Within r²SCAN+rVV10, Cu9Sn2Rh [Immm] is found to have an average volume per atom of 13.2 Å^3/atom.
Within HSE12s, BaMgB2O5 [C2] ((100) plane strained biaxially by +1%) is found to have an average volume per atom of 13.3 Å^3/atom.
Within DFT-r2SCAN, YZnSn [P6_3/mmc] is found to have an average volume per atom of 23.1 Å^3/atom.
ZnCdHg4S2Se4 [Cm] was studied in Stillinger-Weber (force field), where its average volume per atom equals 26.1 Å^3/atom.